## CuBe₂GaTe₄ in I-42m, hole-type charge carriers
HSE06 + spin-orbit coupling results
S at carrier concentration 1e+18 cm⁻³ and T = 300 K: 367 uV/K
S at carrier concentration 1e+19 cm⁻³ and T = 300 K: 199 uV/K
S at carrier concentration 1e+20 cm⁻³ and T = 300 K: 95 uV/K
S at carrier concentration 1e+21 cm⁻³ and T = 300 K: 30 uV/K